First-principles data

Compound, Space group, experimental value, Theory, Result
calcium gallium phosphide Ca3GaP3, Cmce, -, r2SCAN, energy above the ground-state hull 16 meV atom⁻¹; cohesive energy per atom 3.93 eV per atom; mass density 2.88 g cm⁻³
rubidium bichromate, C2/c, "Rb2Cr2O7 (triclinic, P-1): density = 3.125 g/cm³", r2SCAN, energy above the ground-state hull 0.0 meV atom⁻¹; cohesive energy per atom 4.61 eV per atom; mass density 3.29 g cm⁻³
SrV(AsO4)2, C2/m, -, r²SCAN+U, energy above the ground-state hull 30 meV atom⁻¹; mass density 4.25 g cm⁻³
RbH2PO3Se, Cm, -, r2SCAN, energy above the ground-state hull 0.0 meV atom⁻¹; cohesive energy per atom 4.06 eV per atom; mass density 3.17 g cm⁻³
cesium barium neptunium oxide CsBaNpO4, I4mm, -, r²SCAN+U, energy above the ground-state hull 24 meV atom⁻¹; mass density 6.89 g cm⁻³
Zn2Fe2OTe3, P-4m2, -, r2SCAN, energy above the ground-state hull 330 meV atom⁻¹; cohesive energy per atom 3.09 eV per atom; mass density 5.81 g cm⁻³; formation energy per atom including spin-orbit coupling -0.339 eV per atom
ordered In0.2Ga0.8I, Immm, -, r²SCAN+rVV10, energy above the ground-state hull 116 meV atom⁻¹; cohesive energy per atom 2.51 eV per atom; mass density 4.80 g cm⁻³; formation energy per atom including spin-orbit coupling -0.292 eV per atom
Cs2HfSeS2, Cmcm, -, r²SCAN+rVV10, energy above the ground-state hull 0.0 meV atom⁻¹; cohesive energy per atom 4.60 eV per atom; mass density 4.84 g cm⁻³; formation energy per atom including spin-orbit coupling -1.754 eV per atom